HSE06 run on Ag2W2O7 (Fd-3m, no. 227) finished: net moment per formula unit = 0.00 μB
r2SCAN run on Ni2PdTe4 (Fd-3m, no. 227) finished: net moment per formula unit = 0.41 μB
r2SCAN+rVV10 run on Fe3Zn3As4 (C2/m, no. 12) finished: net moment per formula unit = 0.00 μB
r2SCAN+rVV10 run on AgBiTe (C2/m, no. 12) finished: net moment per formula unit = 0.00 μB
PBEsol run on TiGe (Pnma) finished: net moment per formula unit = 0.00 μB
r2SCAN run on BaRuSbF (P4/nmm) finished: net moment per formula unit = 0.00 μB
r2SCAN run on TmAl3 (Pm-3m, no. 221) (remark: 4f moments left out) finished: net moment per formula unit = 0.00 μB
vdW-DF run on SrPtMnGe2 (I-4m2, no. 119) (remark: another spin order may be lower) finished: net moment per formula unit = 3.10 μB
r2SCAN+rVV10 run on ZnCN2 (I-42d, no. 122) finished: net moment per formula unit = 0.00 μB
BEEF-vdW run on FeNbVO6 (P1, no. 1) (remark: another spin order may be lower) finished: net moment per formula unit = 4.00 μB
r2SCAN run on YRu2As2 (I4/mmm, no. 139) finished: net moment per formula unit = 0.00 μB
r2SCAN run on Zr4C3Te2 (P-3m1, no. 164) finished: net moment per formula unit = 0.00 μB
r2SCAN run on CuGe15Te8Se8 (P1, no. 1) finished: net moment per formula unit = 0.00 μB
r2SCAN+rVV10 run on BeHf6Cl12 (R-3, no. 148) finished: net moment per formula unit = 0.00 μB
WC run on Mn2RhGa (P4/mmm) (remark: another spin order may be lower) finished: net moment per formula unit = 7.40 μB
r2SCAN run on SrSn2Sb2As2 (R-3m, no. 166) finished: net moment per formula unit = 0.00 μB
LDA run on VPt3S3Se5 (P3m1, no. 156) (remark: another spin order may be lower) finished: net moment per formula unit = 1.16 μB
HISS run on Tl2RuCl2Br4 (C2/m, no. 12) (remark: another spin order may be lower) finished: net moment per formula unit = 2.00 μB
PBEsol run on MgCu2ZnO4 (Pm, no. 6) (remark: another spin order may be lower) finished: net moment per formula unit = 0.56 μB
rev-vdW-DF2 run on SiPSe (C2, no. 5) finished: net moment per formula unit = 0.00 μB
rev-vdW-DF2 run on FrCsS (Pnma) finished: net moment per formula unit = 0.00 μB
r2SCAN run on Rb2ZnSiTe4 (C2) finished: net moment per formula unit = 0.00 μB
r2SCAN run on CsVWO6 (Imma, no. 74) finished: net moment per formula unit = 0.00 μB
r2SCAN run on EuMgF4 (Cmcm, no. 63) (remark: the magnetic order is undecided) finished: net moment per formula unit = 7.00 μB
r2SCAN run on ZrTi2SnN (Cmcm) finished: net moment per formula unit = 0.00 μB
r2SCAN run on La3Co2N3 (I4/mmm) finished: net moment per formula unit = 2.53 μB
MGGAC run on Rb3CrO4 (I-42m, no. 121) finished: net moment per formula unit = 1.00 μB
r2SCAN run on CuGa2VN4 (P-3m1) finished: net moment per formula unit = 0.07 μB
r2SCAN run on Ti16Os16Ir16Ga15Ge (I-42m, no. 121) finished: net moment per formula unit = 0.00 μB
SCAN run on AgFeOSe (R3m, no. 160) (remark: another spin order may be lower) finished: net moment per formula unit = 4.30 μB
r2SCAN run on Fe7Al8 (P4/mmm) finished: net moment per formula unit = 1.55 μB
r2SCAN run on C15 TaCo2 (Fd-3m, no. 227) finished: net moment per formula unit = 3.13 μB